Formula, Space group, Functional, Result
K6WAs4, #186, r²SCAN+rVV10, volume of the unit cell 728.4 Å³; number of formula units Z 2; volume per atom 33.11 Å³
WGeSi, Cm, PET-OMat-S (machine-learned potential), volume of the conventional unit cell 261.7 Å³; number of atoms in the cell 18; volume per atom 14.54 Å³
zinc-blende ZnSe, F-43m, DFT-r2SCAN, cell volume (Z = 4) 181.8 Å³; volume per atom 22.72 Å³
Ca2PdIn3, #8, DFT-r2SCAN, unit cell volume (Z = 2) 301.6 Å³
Na3BP2, P21/c, r²SCAN+rVV10, conventional cell volume 539.3 Å³; number of formula units Z 4; volume per atom 22.47 Å³
LiBaAs, #194, DFT-r2SCAN, cell volume 164.1 Å³; number of atoms in the cell 6
MgMnO2, #12, DFT-r2SCAN, conventional cell volume (Z = 2) 80.29 Å³
Sr2ZrNbO6, #123, MACE-MPA-0 (machine-learned potential), conventional cell volume (Z = 1) 141.9 Å³; volume per atom 14.19 Å³
Ti5WMn4, #123, DFT-r2SCAN, cell volume V (Z = 1) 136.1 Å³; volume per atom 13.61 Å³
GeSi2O6, #21, PW91, volume of the conventional unit cell (18 atoms) 268.5 Å³
BaSrMgS2I2, #107, N12, unit cell volume (Z = 2) 419.3 Å³; volume per atom 29.95 Å³
Mg3NBi, Pm-3m, DFT-r2SCAN, volume of the unit cell 84.45 Å³; number of atoms in the cell 5
WVS4, #8, rev-vdW-DF2, unit cell volume 207.6 Å³; number of formula units Z 2; volume per atom 17.30 Å³
chalcopyrite CuAlS2, #122, DFT-PBEsol, unit cell volume (16 atoms) 289.2 Å³
CrN, P21/m, DFT-r2SCAN, conventional cell volume 215.8 Å³; number of formula units Z 10; volume per atom 10.79 Å³
Ba2UNiO6, Fm-3m, MACE-MPA-0+D3(BJ) (machine-learned potential), unit cell volume 590.7 Å³; number of atoms in the cell 40
chalcopyrite ZnGeAs2, -, DFT-PBE, unit cell volume 375.5 Å³; number of formula units Z 4
Ta4Al3, #191, HSEsol, volume of the conventional unit cell (Z = 1) 113.7 Å³
YbCuAl2, #166, DFT-r2SCAN, "unit-cell volume (hexagonal axes, 36 atoms) 638.3 Å³"
MnCdV2O7, #5, LDA+U, unit cell volume (Z = 2) 282.6 Å³
fluorite-type SrCl2, -, DFT (LDA), volume of the unit cell 313.7 Å³; number of atoms in the cell 12
ZrTiC, #12, SOGGA, unit cell volume 176.7 Å³; number of atoms in the cell 12
Sr2Bi2S7, Imma, DFT-PBEsol, volume of the unit cell (44 atoms) 1130 Å³
InAl2AsSb2, Cm, DFT-PBE, cell volume V 357.9 Å³; number of atoms in the cell 12